Calculated properties

Task: estimate the DFT-r2SCAN result for LiNiRhCl6 (No. 146) (element: Li).
Answer: energy above hull after full Li removal 25 meV/atom